DFT results

compound; space group; system; theory; remark; result
Ag6GaAl5; C2/m; -; r2SCAN; -; "field gradient Vzz (Ga) 2.28 ×10²¹ V/m²; field gradient's asymmetry (Ga) 0.87; quadrupole coupling size (Ga) 9.44 MHz; highest NQR line (Ga) 5.28 MHz"
monoclinic Sr3Zn2P4; C2/m, monoclinic; for T = 600 K; r2SCAN; -; "lattice thermal conductivity (a) 1.5 W/(m K); lattice thermal conductivity (b) 2.0 W/(m K); lattice thermal conductivity (c) 1.4 W/(m K)"
2H-tungsten disulfide; -; Zn(i) defect, growth conditions most conducive to defect formation; r2SCAN+rVV10 with HSE06 band edges; further charges may be stable; "formation energy with Fermi level at valence band top (charge +2) 1.27 eV; formation energy with Fermi level at valence band top (charge +1) 1.77 eV; formation energy with Fermi level at valence band top (charge 0) 2.63 eV"
orthorhombic Sr2SnS4; Ama2, orthorhombic; p-type carriers; r2SCAN+SOC; -; "highest power factor over relaxation time (300 K) 13 ×10¹⁰ W/(m K² s); highest power factor over relaxation time (600 K) 18 ×10¹⁰ W/(m K² s); highest power factor over relaxation time (900 K) 20 ×10¹⁰ W/(m K² s)"